r2SCAN+rVV10 run on Sc2CS (space group R-3m) finished: conventional cell volume (hexagonal axes) = 181.7 Å³, number of atoms in the cell = 12
LDA run on orthorhombic carbon ditelluride (CTe2) (space group Pbcn) finished: volume of the unit cell = 348.8 Å³, number of atoms in the cell = 12